- Mg2InPN4 in Pmn2_1: DD-r2SCANH with spin-orbit coupling calculated bandgap 3.94 eV
- SnF3 in Fm-3m: hybrid DFT (HSE06) calculated bandgap 4.14 eV